{"compound": "β-molybdenum disilicide", "space_group": "P6_222", "system": "-1.2% (10-10) biaxial strain", "method": "PET-OMat-S+D3(BJ) (machine-learned potential)", "lowest q = 0 optical phonon frequency ν_opt (minus sign if imaginary) [cm^-1]": 187.4}
{"compound": "NaLaTe2 (sodium lanthanum telluride)", "space_group": "R-3m", "method": "r2SCAN+D3(BJ)", "lowest q = 0 optical phonon frequency ν_opt (minus sign if imaginary) [cm^-1]": 90.39, "mean high-frequency relative permittivity": 6.435, "mean long-wavelength refractive index": 2.537, "linear birefringence (e-ray index minus o-ray index)": -0.275}
{"compound": "Y2CrPt3Si4", "space_group": "P-4m2", "method": "SevenNet-l3i5 (machine-learned potential)", "lowest q = 0 optical phonon frequency ν_opt (minus sign if imaginary) [cm^-1]": 54.74}
{"compound": "FeCo2Ga intermetallic", "space_group": "Fm-3m", "system": "+2.4% (001) biaxial strain", "method": "r2SCAN", "lowest q = 0 optical phonon frequency ν_opt (minus sign if imaginary) [cm^-1]": 208.1}
{"compound": "Ca2Co3Au intermetallic", "space_group": "R-3m", "method": "r2SCAN", "lowest q = 0 optical phonon frequency ν_opt (minus sign if imaginary) [cm^-1]": 111.4}
{"compound": "RhPt5 intermetallic", "space_group": "C2/m", "system": "+2.4% axial strain in the [100] direction", "method": "r2SCAN", "lowest q = 0 optical phonon frequency ν_opt (minus sign if imaginary) [cm^-1]": 81.12}
{"compound": "AgBeNaSe4Si", "space_group": "I-4", "system": "-0.8% axial strain in the [110] direction", "method": "r2SCAN", "lowest q = 0 optical phonon frequency ν_opt (minus sign if imaginary) [cm^-1]": 41.01, "mean high-frequency relative permittivity": 5.885, "mean long-wavelength refractive index": 2.426}
{"compound": "As4BNSb4", "space_group": "I-4", "method": "PBEsol", "lowest q = 0 optical phonon frequency ν_opt (minus sign if imaginary) [cm^-1]": 65.69}
{"compound": "KLaPbF6", "space_group": "P3", "method": "HSE06", "lowest q = 0 optical phonon frequency ν_opt (minus sign if imaginary) [cm^-1]": 33.11}
{"compound": "CdPbF6", "space_group": "R-3", "system": "on the lattice of MgPbF6", "method": "r2SCAN", "lowest q = 0 optical phonon frequency ν_opt (minus sign if imaginary) [cm^-1]": 81.82}
{"compound": "BaSrAg2P2", "space_group": "P-3m1", "system": "-3.6% biaxial strain in the (0001) plane", "method": "PET-MAD-S 1.6 (machine-learned potential)", "lowest q = 0 optical phonon frequency ν_opt (minus sign if imaginary) [cm^-1]": 79.52}
{"compound": "anti-Ruddlesden–Popper Bi2Ca4O", "system": "+2.25% shear deformation between [001] and [110]", "method": "PBEsol", "lowest q = 0 optical phonon frequency ν_opt (minus sign if imaginary) [cm^-1]": 59.59}
{"compound": "cobalt diboride", "space_group": "P6_3/mmc", "method": "PET-MAD-S 1.6 (machine-learned potential)", "lowest q = 0 optical phonon frequency ν_opt (minus sign if imaginary) [cm^-1]": 242.4}
{"compound": "rock-salt InP", "space_group": "Fm-3m", "system": "-1.5% uniaxial strain along [111]", "method": "r2SCAN", "lowest q = 0 optical phonon frequency ν_opt (minus sign if imaginary) [cm^-1]": 160.0}
{"compound": "HfZr2Cu", "space_group": "P4/mmm", "method": "PBEsol", "lowest q = 0 optical phonon frequency ν_opt (minus sign if imaginary) [cm^-1]": 94.27}
{"compound": "AuC2SiTi4", "space_group": "P-6m2", "method": "PBEsol", "lowest q = 0 optical phonon frequency ν_opt (minus sign if imaginary) [cm^-1]": 67.21, "phonon-induced electrical resistivity parallel to the basal plane at 300 K [μΩ-cm]": 33.86, "phonon-limited resistivity along the c axis at 300 K [μΩ-cm]": 68.81, "λ": 0.470, "average distance an electron travels between collisions at 300 K [nm]": 5.201}
{"compound": "MoNi2Ga intermetallic", "space_group": "P4/mmm", "method": "BEEF-vdW", "lowest q = 0 optical phonon frequency ν_opt (minus sign if imaginary) [cm^-1]": 130.7}
{"compound": "Ge3Se3SnTe", "space_group": "Pm", "system": "-0.8% (001) biaxial strain", "method": "r2SCAN+rVV10", "lowest q = 0 optical phonon frequency ν_opt (minus sign if imaginary) [cm^-1]": 33.10}
{"compound": "MgTlO6Br", "space_group": "P312", "system": "on the lattice of MgTlO6I", "method": "HSE06", "lowest q = 0 optical phonon frequency ν_opt (minus sign if imaginary) [cm^-1]": 86.10}
{"compound": "Pd5Pb intermetallic", "space_group": "C2/m", "method": "HISS", "lowest q = 0 optical phonon frequency ν_opt (minus sign if imaginary) [cm^-1]": 78.05}
{"compound": "strontium orthoplumbate", "space_group": "I4/mmm", "method": "PBEsol", "lowest q = 0 optical phonon frequency ν_opt (minus sign if imaginary) [cm^-1]": -68.31, "mean high-frequency relative permittivity": 4.687, "mean long-wavelength refractive index": 2.165, "linear birefringence (e-ray index minus o-ray index)": -0.015}
{"compound": "In5AlP6", "space_group": "P3m1", "method": "PBEsol", "lowest q = 0 optical phonon frequency ν_opt (minus sign if imaginary) [cm^-1]": 34.70}
{"compound": "As2La6PSb3", "space_group": "C2/m", "method": "PBEsol", "lowest q = 0 optical phonon frequency ν_opt (minus sign if imaginary) [cm^-1]": 75.84}
{"compound": "Pd2InSn", "space_group": "P4/mmm", "method": "PBEsol", "lowest q = 0 optical phonon frequency ν_opt (minus sign if imaginary) [cm^-1]": 27.46}